Within DFT-r2SCAN, monoclinic LaCu₆ is found to have a n(La 5d) per atom summed over filled states of 2.7, an occupied La 5d band centre relative to EF of -2.77 eV, a n(La 4f) per atom summed over filled states of 0.2, an occupied La 4f band centre relative to EF of -2.31 eV, a n(Cu 3d) per atom summed over filled states of 9.7 and an occupied Cu 3d band centre relative to EF of -3.01 eV. Within DFT-HSE06, magnesium hafnium carbide (MgHf₂C) [R-3m] is found to have a formation energy of -0.56 eV/atom.